Computed values

DFT-PBEsol gives Pd2AuSn intermetallic (#47) (remark: doubtful: two programs disagree under PBEsol) a refractive index at 193 nm of 1.564.

DFT-PBEsol gives In3Ga5P5As3 (#25) (remark: doubtful) a refractive index at 193 nm of 1.058.